First-principles data

PET-OMat-S (machine-learned potential) predicts that Ag7Ni (space group Fm-3m, #225) has a frequency of the lowest Γ-point optical mode (negative values denote imaginary frequencies) of 50.06 1/cm.

r²SCAN+U predicts that ilmenite FeO3Ti (space group R-3, #148) (remark: in the listed cell's axes, as a mean over any domains of the calculated P-1 structure) has a C11 of 315 GPa, a C12 of 166 GPa, a C13 of 120 GPa, a C33 of 251 GPa, a C44 of 54.1 GPa and a C66 of 74.6 GPa.

r2SCAN gives Cu2S (space group Cmc2_1, #36) a mass per unit volume of 5.48 g/cc, an E_hull (compound itself excluded from the hull) of 58 meV atom⁻¹ and an E_coh per atom of 3.75 eV/atom. When Cu2S (chalcocite, orthorhombic) is measured, the density is 5.6 g/cm³. When Cu2S (phase not stated) is measured, the cohesive energy is 3.55 eV per atom (heats of formation).

r2SCAN predicts that AgPdSr2 (space group P2_1/m, #11) has a second-order elastic constant C44 of 22.8 GPa, a second-order elastic constant C55 of 16.5 GPa, a second-order elastic constant C66 of 23.8 GPa, a second-order elastic constant C15 of -0.9 GPa, a second-order elastic constant C25 of -0.3 GPa and a second-order elastic constant C35 of 0.7 GPa.

r2SCAN predicts that CdF8Na2Ti (space group Cmmm, #65) has a calculated direct band gap of 4.05 eV.

r2SCAN gives Ce5Hf2O12 (space group C2/m, #12) (remark: the magnetic order is undecided) a max. atomic moment of 0.84 μ_B and a magnetisation μ0M of 0.00 T.

r²SCAN+rVV10 with HSE06 band edges predicts that the Pnma SrCO3 (001)/P6_3/mmc InGaO3 (0001) interface has a valence band offset (SrCO3 relative to InGaO3) of 0.376 eV and a conduction band offset (SrCO3 relative to InGaO3) of 3.48 eV.

r²SCAN with HSE06 band edges predicts that the Na_Mg defect in rocksalt MgO (remark: further charges may be stable) has an E_ZPL (electron capture, initial charge 0) of 5.37 eV, a Franck–Condon relaxation energy on electron trapping by the 0 charge state of 1.11 eV, a mean phonon energy of the q → q − 1 electron-capture transition with q = 0 of 68 meV, a lower-bound Huang-Rhys factor for capture of an electron by the defect with charge 0 of 16.3, a classical barrier for electron capture by multiphonon emission at a center of charge 0 of 4.10 eV and an Eem (radiative e⁻ capture, initial charge 0) of 4.26 eV.

SevenNet-l3i5 (machine-learned potential) predicts that Cd3In3P3SSe2 (space group Cm, #8) has a volume per atom of 27.7 A^3/atom.

HSE06 + spin-orbit coupling predicts that holes in Ti3SnO8 (space group Immm) has a thermopower at 300 K for a doping level of 1e+18 cm⁻³ of 574 μV K⁻¹, a thermopower at 300 K for a doping level of 1e+19 cm⁻³ of 377 μV K⁻¹, a thermopower at 300 K for a doping level of 1e+20 cm⁻³ of 188 μV K⁻¹ and a thermopower at 300 K for a doping level of 1e+21 cm⁻³ of 53 μV K⁻¹.

HSEsol predicts that Ag16Ba16PSb15 (space group Amm2, #38) (spin polarisation off) has a mass per unit volume of 6.59 g/cc.

r²SCAN + spin-orbit coupling predicts that Ca3Se2Te (space group P-3m1, #164) has a Seebeck coefficient Sa of the undoped material at 900 K of -198 μV K⁻¹ and a thermoelectric power of the undoped crystal parallel to the c axis at 900 K of -972 μV K⁻¹.